KAuI3 (space group P21/c)
functional: r²SCAN+rVV10
electron mass (at 2° from the normal to the ab plane): 0.13 m_e
electron mass (at 2° from a): 0.99 m_e
electron mass (along b): 1.5 m_e

Cl6 Li1 Na5 (space group C2/m)
functional: DFT-r2SCAN
mean Bader charge (Na): 0.88 e
mean Bader charge (Li): 0.93 e
mean Bader charge (Cl): -0.89 e

Hg1 K6 Se4 (space group P6_3mc), (11-20)-oriented surface, outermost layer K, subsurface KSe, from the bulk band edges
functional: DFT-HSE06
surface ionization energy: 3.39 eV

BaSc2F8 (space group C2/m)
functional: DFT-r2SCAN
strongest infrared line: 298 cm-1
strongest infrared line's intensity: 888 km/mol
total infrared intensity: 4290 km/mol
highest polar longitudinal frequency: 546 cm-1

Bi1 Sb1 Te3 (space group P2_1/m), holes
functional: r²SCAN+SOC
remark: The undoped crystal's own electrons and holes change the coefficient by 10 μV/K or more up to 10¹⁸ per cm³ at 300 K, up to 10²⁰ at 600 K and up to 10²⁰ at 900 K, and the second set's often at heavier doping and lower temperature too. Those values, of which some even have their sign reversed, hang on the gap, and on giving electrons and holes the same relaxation time. r2SCAN usually makes a gap too narrow. HSE06 gives these bands a gap of 0.33 eV
Seebeck coefficient at 300 K (doping 1e+18 per cm³): 359 μV/K
Seebeck coefficient at 300 K (doping 1e+19 per cm³): 377 μV/K
Seebeck coefficient at 300 K (doping 1e+20 per cm³): 204 μV/K
Seebeck coefficient at 300 K (doping 1e+21 per cm³): 56 μV/K

Bi1 Na1 Pb1 S3 (space group P2_1/m)
functional: r²SCAN+rVV10 shifted to the HSE06 gap
refractive index at long wavelengths: 3.11
electronic permittivity: 9.70
refractive index at 589 nm: 3.63
birefringence at long wavelengths: 0.120
birefringence at 589 nm: 0.202
onset of direct absorption at 1 per μm: 2.15 eV

Sc3FeGa3Sn2 (space group P-62m)
functional: DFT-r2SCAN
shear modulus: 49.3 GPa
Young's modulus: 123 GPa
Poisson ratio: 0.24
density: 6.11 g/cm³
hydrostatic bulk modulus: 80.0 GPa
universal anisotropy index: 0.34

La2 Li2 Si3 (space group Cmcm)
functional: DFT-r2SCAN
colour CIELAB (L*): 74
colour CIELAB (a*): 0.00
colour CIELAB (b*): 2
colour CIELAB (C*): 2